DFT results

compound, space group, functional, Tc (μ* = 0.10) [K], Tc (μ* = 0.16) [K]
hexagonal As3Rh6SiSr, No. 187, r2SCAN meta-GGA, 0.46, 0.00
Hf3C2N, P-3m1, PBEsol + spin-orbit coupling, 0.00, 0.00
orthorhombic GaGe3Y4, No. 25, r2SCAN meta-GGA, 0.11, 0.00